Calculated properties

| crystal | space group | theory | total solar absorptance of a smooth, flat surface [%] | plasmonic figure of merit −ε′/ε″ at 633 nm | optical reflectivity at a wavelength of 633 nm [%] | visible light transmittance of a film 10 nm thick [%] | polarization contrast in reflectance at 633 nm [points] | imaginary part of the interband dielectric function averaged over 800–2500 nm |
|---|---|---|---|---|---|---|---|---|
| Y4NiZn3 | Im-3m | r2SCAN meta-GGA | 46 | 0.00 | 48 | 32 | 0 | 26.0 |